According to r2SCAN+U+rVV10, FeGeF7 (#20) has a unit-cell volume of 417.6 Å³, a number of atoms in the cell of 36 and a volume per atom of 11.60 Å³.
At the r2SCAN+rVV10 level, WMo3 (#12) shows a unit cell volume of 124.8 Å³ and a number of formula units Z of 2.
At the r²SCAN level, HfSn3O8 (#115) shows a cell volume of 164.9 Å³ and a number of formula units Z of 1.
At the PBEsol level, LaTaN2O (#46) shows a conventional cell volume (Z = 4) of 260.1 Å³.
According to PBEsol+D3, rubidium hexafluorostannate(IV) (#225) has a unit-cell volume of 643.7 Å³ and a number of formula units Z of 4.
According to r2SCAN+U, Mg2MnAsO6 (#1) has a unit-cell volume of 98.10 Å³ and a number of atoms in the cell of 10.
At the r²SCAN level, Ti2ZrGeO8 (#121) shows a unit cell volume of 243.8 Å³ and a number of atoms in the cell of 24.
According to PET-OMAD-S (machine-learned potential), MgHgTe2 (#31) has a volume of the conventional unit cell of 271.6 Å³, a number of formula units Z of 2 and a volume per atom of 33.94 Å³.
According to PBE, Ag2PbGeS4 (#12) has a unit cell volume (Z = 2) of 325.3 Å³.
At the r²SCAN level, BaB2SiS6 (#1) shows a unit cell volume (10 atoms) of 193.6 Å³ and a volume per atom of 19.36 Å³.
At the r²SCAN level, MnNi4Rh (#12) shows a unit cell volume of 280.6 Å³ and a number of atoms in the cell of 24.
At the r²SCAN level, EuTiCr3As5 (P3m1) shows a volume of the conventional unit cell of 186.9 Å³ and a number of atoms in the cell of 10.
At the r²SCAN level, NiGa3O3 (#1) shows a unit cell volume of 836.2 Å³ and a number of atoms in the cell of 77.
At the r²SCAN level, CrNiP (#189) shows a unit cell volume (Z = 3) of 107.5 Å³.
At the r2SCANh level, Zn2P2S (I-4m2) shows a unit cell volume of 822.4 Å³, a number of formula units Z of 8 and a volume per atom of 20.56 Å³.
At the PBEsol level, AlIn2Ga3As2Sb4 (#21) shows a unit-cell volume (24 atoms) of 543.3 Å³ and a volume per atom of 22.64 Å³.
At the mBEEF level, Sr2ZnO3 (#71) shows a cell volume V (Z = 2) of 183.3 Å³ and a volume per atom of 15.28 Å³.
According to r2SCAN+rVV10, Ca2PrZn (#139) has a unit cell volume of 521.4 Å³ and a number of formula units Z of 4.
At the SCAN+rVV10 level, TaMo2Si3C6 (#156) shows a volume of the conventional unit cell (Z = 1) of 140.1 Å³.
At the PBEsol level, TiRuCN (P4/mmm) shows a unit cell volume (Z = 1) of 38.60 Å³ and a volume per atom of 9.651 Å³.
At the LDA level, fluorite titania (#225) shows a unit cell volume (Z = 4) of 106.9 Å³.
At the r²SCAN level, MgIn2Sn (#65) shows a unit cell volume (Z = 2) of 199.2 Å³ and a volume per atom of 24.90 Å³.
At the r²SCAN level, Fe2Pt3Ni (#12) shows a volume of the unit cell of 164.4 Å³, a number of atoms in the cell of 12 and a volume per atom of 13.70 Å³.
According to GFN1-xTB (tight binding), SnSi3CGe3 (#8) has a conventional cell volume of 328.5 Å³, a number of atoms in the cell of 16 and a volume per atom of 20.53 Å³.
According to WC, SrMgIn3 (#119) has a unit cell volume (10 atoms) of 276.4 Å³ and a volume per atom of 27.64 Å³.
At the EAM (force field) level, MgTiNi (#129) shows a volume of the conventional unit cell (Z = 2) of 104.8 Å³.
According to PBEsol, CaBiO3 (R-3) has a unit-cell volume (hexagonal axes, 30 atoms) of 450.5 Å³ and a volume per atom of 15.02 Å³.
At the r2SCAN+rVV10 level, Ba2(C2HO4)2(C2O4)·2H2O (#14) shows a unit cell volume of 660.2 Å³ and a number of atoms in the cell of 56.
According to LDA, CuPF4 (#166) has a cell volume V (hexagonal axes, Z = 3) of 202.5 Å³.
According to r2SCAN-L, MgCdZnO3 (#156) has a unit-cell volume of 80.00 Å³ and a number of formula units Z of 1.
According to HSE06, BaAg2PtAu (#107) has a volume of the unit cell (10 atoms) of 235.8 Å³.
At the PBE level, Ir2RhPt (I4/mmm) shows a volume of the conventional unit cell (Z = 2) of 117.0 Å³ and a volume per atom of 14.63 Å³.